Computed values

According to r2SCAN, La2Ir2Ga (#15) has a shear modulus μ of 25.6 GPa, a Young modulus of 71.0 GPa, a transverse contraction ratio of 0.39, a crystal density of 10.9 g cm⁻³, a bulk modulus (K) of 105 GPa and a universal anisotropy factor A_U of 0.20. According to r2SCAN, LaHg2Cd (#225) has a D(E_F) of 0.41 per eV per atom. According to r2SCAN, the (100) surface of CrTi2N4 (Fd-3m) (another cut) has a surface energy of 1.25 J/m². According to r2SCAN, Mg2Pd8Bi (C2/m) has an EFG V_zz (Mg) of -0.41 ×10²¹ V/m², an electric field gradient asymmetry η at the magnesium nucleus of 0.46, a Mg NQCC (absolute value) of 1.95 MHz, a highest pure quadrupole resonance frequency of magnesium of 0.563 MHz, an EFG V_zz (Bi) of -21.1 ×10²¹ V/m² and an electric field gradient asymmetry η at the bismuth nucleus of 0.12. At the r2SCAN level, TiV4Mn (#12) shows a cell volume per atom of 13.9 Å3/atom. According to HSE06 + SOC, ZnGa2Te3S (#1) has an intrinsic S at T = 900 K (DOS scattering model) of -832 μV/K. At the r2SCAN level, TaPd7 (#139) shows an imaginary dielectric function ε_2 (interband only) at 0.5 eV of 38, an imaginary dielectric function ε_2 (interband only) at 0.75 eV of 48, an imaginary dielectric function ε_2 (interband only) at 1 eV of 50, an imaginary dielectric function ε_2 (interband only) at 1.25 eV of 56, an imaginary dielectric function ε_2 (interband only) at 1.5 eV of 46 and an imaginary dielectric function ε_2 (interband only) at 2 eV of 29. At the PBEsol level, Cs5AuSOSe (#99) shows a mean electronic dielectric constant ε_∞ of 3.634, a zero-frequency electronic refractive index (directional average) of 1.906 and a birefringence (n_e − n_o) of 0.125. At the r2SCAN level, Rh3AuAl4 (#123) shows a bulk modulus of 190 GPa. At the r²SCAN+D3(BJ) level, Hf3S3Se2Te (#8) shows a cell volume per atom of 24.6 Å3/atom. At the r2SCAN level, the (111) surface of ScZr3N (Pm-3m) (ending in half a plane of N over ScZr3) shows an outward relaxation of surface N atoms relative to the slab center of -1.11 angstrom. At the r2SCAN level, Li8Ta2O9 (#2) shows a centre of the most intense infrared absorption band of 612 1/cm, an integrated IR intensity (strongest peak) of 897 km/mol, an IR intensity summed over all modes of 14916 km/mol and an ω_LO,max of 842 1/cm. At the r2SCAN level, Ba2CaMg3 (#123) shows a cell volume per atom of 38.1 Å3/atom. According to r²SCAN with HSE06 band edges, a F monovacancy (VF) in BaCuSF (#129) (Δμ at the growth limit of lowest defect ΔH_f) has a formation energy in the +1 charge state with the Fermi level at the valence band maximum of 0.37 eV and a formation energy in the 0 charge state with the Fermi level at the valence band maximum of 2.34 eV. According to r2SCAN, Ca2Ag5Al5 (#38) has a heat of formation of -0.25 eV per atom. According to r2SCAN, Na2PdRh2Se6 (#12) has an energy above the hull (EAH) of 21 meV per atom, an energy of cohesion of 3.63 eV per atom and a crystal density of 5.63 g cm⁻³.